First-principles data

With HISS, we obtain for HgSc4As4S (space group R3m) a conventional cell volume (hexagonal axes) of 834.9 Å³ and a number of atoms in the cell of 30. With r2SCAN meta-GGA, we obtain for CsAsBrF<sub>3</sub> (space group P-1, triclinic) a conventional cell volume of 293.6 Å³, a number of formula units Z of 2 and a volume per atom of 24.47 Å³. With Tersoff (force field), we obtain for ordered Ge<sub>0.875</sub>Si<sub>0.125</sub> (space group Cm, monoclinic) a conventional cell volume (16 atoms) of 356.4 Å³. With PET-OMAD-S (machine-learned potential), we obtain for CaPbSn<sub>2</sub>Te<sub>4</sub> (space group P2/m, monoclinic) a conventional cell volume of 256.4 Å³, a number of formula units Z of 1 and a volume per atom of 32.05 Å³. With r2SCAN meta-GGA, we obtain for TiV3 (space group Cmcm) a conventional cell volume (Z = 4) of 227.7 Å³ and a volume per atom of 14.23 Å³. Calculations on La<sub>2</sub>InTe (space group R-3m, rhombohedral) with SCAN+rVV10 yield a conventional cell volume (hexagonal axes, 12 atoms) of 413.4 Å³. With GGA-PBEsol, we obtain for NiSn (space group Pm-3m) a conventional cell volume of 31.41 Å³ and a number of atoms in the cell of 2. With r2SCAN+rVV10, we obtain for NbMnNiAl (space group F-43m) a conventional cell volume (16 atoms) of 209.3 Å³.